Calculated properties

Ta2SiC [P63/mmc, No. 194] by DFT-r2SCAN => modulus of rigidity 120 GPa, modulus of elasticity 309 GPa
half-Heusler MgPtSb [F-43m] by DFT-r2SCAN => modulus of rigidity 38 GPa, modulus of elasticity 102 GPa
Rh6Zn5Si [Immm] by DFT-r2SCAN => modulus of rigidity 90.2 GPa, modulus of elasticity 236 GPa, ν 0.31, density 10.3 g cm⁻³, bulk modulus 205 GPa, universal anisotropic index 0.28
Co2TiGe [Fm-3m, No. 225] by DFT-r2SCAN => modulus of rigidity 99.3 GPa, modulus of elasticity 255 GPa, ν 0.29, density 8.10 g cm⁻³, bulk modulus 199 GPa, universal anisotropic index 0.61
ZnMo2O4 [P-1] by r2SCAN+U => modulus of rigidity 52.6 GPa, modulus of elasticity 142 GPa, ν 0.35, density 5.97 g cm⁻³, bulk modulus 149 GPa, universal anisotropic index 0.96
Ba4IrO7 [C2, No. 5] by DFT-r2SCAN => modulus of rigidity 36 GPa, modulus of elasticity 95 GPa
Zr6Ru7Ga16 [Fm-3m, No. 225] by DFT-r2SCAN => modulus of rigidity 63.6 GPa, modulus of elasticity 167 GPa, ν 0.31, density 8.42 g cm⁻³, bulk modulus 150 GPa, universal anisotropic index 1.5
Rb3NiO2 [P41212, No. 92] by DFT-r2SCAN => modulus of rigidity 11.5 GPa, modulus of elasticity 29.8 GPa, ν 0.29, density 4.02 g cm⁻³, bulk modulus 22.4 GPa, universal anisotropic index 0.93
TlF3 [Pnma] by DFT-r2SCAN => modulus of rigidity 35 GPa, modulus of elasticity 90 GPa
Mg3MnSe4 [Pmn21] by r2SCAN+rVV10 => modulus of rigidity 15.8 GPa, modulus of elasticity 43.1 GPa, ν 0.36, density 3.57 g cm⁻³, bulk modulus 52.0 GPa, universal anisotropic index 0.08
Mg4Pd2Sn5 [P2/m] by DFT-r2SCAN => modulus of rigidity 18.5 GPa, modulus of elasticity 50.2 GPa, ν 0.36, density 6.34 g cm⁻³, bulk modulus 59.4 GPa, universal anisotropic index 0.22
ZrNb2Ga4 [I4/mmm, No. 139] by DFT-r2SCAN => modulus of rigidity 86.2 GPa, modulus of elasticity 216 GPa, ν 0.25, density 7.73 g cm⁻³, bulk modulus 144 GPa, universal anisotropic index 0.37
Au8Sb [I4/mmm, No. 139] by DFT-r2SCAN => modulus of rigidity 10.1 GPa, modulus of elasticity 29.7 GPa, ν 0.46, density 17.1 g cm⁻³, bulk modulus 135 GPa, universal anisotropic index 0.55
SrLaNi8B2 [P6/mmm, No. 191] by DFT-r2SCAN => modulus of rigidity 71.9 GPa, modulus of elasticity 186 GPa, ν 0.29, density 7.76 g cm⁻³, bulk modulus 149 GPa, universal anisotropic index 0.07
SrAuIn4 [Cmcm, No. 63] by DFT-r2SCAN => modulus of rigidity 23.7 GPa, modulus of elasticity 61.7 GPa, ν 0.30, density 8.03 g cm⁻³, bulk modulus 51.9 GPa, universal anisotropic index 0.69
TiP-type ZrAs by DFT-r2SCAN => modulus of rigidity 71 GPa, modulus of elasticity 179 GPa
Ti2Rh9Cu [P4/mmm, No. 123] by DFT-r2SCAN => modulus of rigidity 124 GPa, modulus of elasticity 318 GPa, ν 0.29, density 10.9 g cm⁻³, bulk modulus 249 GPa, universal anisotropic index 0.60
Heusler Ni2MnGe by DFT-r2SCAN => modulus of rigidity 35.2 GPa, modulus of elasticity 98.8 GPa, ν 0.41, density 8.48 g cm⁻³, bulk modulus 174 GPa, universal anisotropic index 16
Ca2Cu3ZnSi4 [P-4m2] by DFT-r2SCAN => modulus of rigidity 48.9 GPa, modulus of elasticity 125 GPa, ν 0.28, density 4.58 g cm⁻³, bulk modulus 93.3 GPa, universal anisotropic index 0.33
NH4F·NH3 [Pca21, No. 29] by r2SCAN+rVV10 => modulus of rigidity 6.8 GPa, modulus of elasticity 18.5 GPa, ν 0.37, density 1.09 g cm⁻³, bulk modulus 23.4 GPa, universal anisotropic index 0.24
Ba(IO3)2 [P-3, No. 147] by DFT-r2SCAN => modulus of rigidity 16 GPa, modulus of elasticity 40 GPa
SbSI [Pnma, No. 62] by DFT-r2SCAN => modulus of rigidity 8 GPa, modulus of elasticity 20 GPa
SrCoAgP [P4/nmm] by DFT-r2SCAN => modulus of rigidity 27.3 GPa, modulus of elasticity 71.9 GPa, ν 0.31, density 5.88 g cm⁻³, bulk modulus 62.8 GPa, universal anisotropic index 3.3
ScNi8P2 [C2/m, No. 12] by DFT-r2SCAN => modulus of rigidity 75 GPa, modulus of elasticity 199 GPa
CuPd2S4 [Fd-3m] by DFT-r2SCAN => modulus of rigidity 30.8 GPa, modulus of elasticity 84.1 GPa, ν 0.37, density 5.47 g cm⁻³, bulk modulus 104 GPa, universal anisotropic index 0.30
ordered Ba0.5Sr0.5Y2O4 [Pmc21, No. 26] by DFT-r2SCAN => modulus of rigidity 65.6 GPa, modulus of elasticity 167 GPa, ν 0.27, density 5.56 g cm⁻³, bulk modulus 122 GPa, universal anisotropic index 0.14
ordered PbTe0.8Se0.2 [I4/mmm, No. 139] by r2SCAN+rVV10 => modulus of rigidity 28 GPa, modulus of elasticity 69 GPa
Cr4Ga [I4/m, No. 87] by DFT-r2SCAN => modulus of rigidity 114 GPa, modulus of elasticity 252 GPa, ν 0.11, density 6.96 g cm⁻³, bulk modulus 106 GPa, universal anisotropic index 0.21
Cs2HgB9Se9 [P-1, No. 2] by DFT-r2SCAN => modulus of rigidity 4.7 GPa, modulus of elasticity 12.4 GPa, ν 0.33, density 3.89 g cm⁻³, bulk modulus 9.5 GPa, universal anisotropic index 2.8
TaNb2Ru3 [Pmma, No. 51] by DFT-r2SCAN => modulus of rigidity 91.6 GPa, modulus of elasticity 245 GPa, ν 0.34, density 11.7 g cm⁻³, bulk modulus 251 GPa, universal anisotropic index 0.42
ordered HgGe0.5Si0.5As2 [I-4, No. 82] by r2SCAN+rVV10 => modulus of rigidity 32.6 GPa, modulus of elasticity 84.1 GPa, ν 0.29, density 6.82 g cm⁻³, bulk modulus 67.1 GPa, universal anisotropic index 0.72
Mg3BeS4 [P-43m, No. 215] by DFT-r2SCAN => modulus of rigidity 27 GPa, modulus of elasticity 73 GPa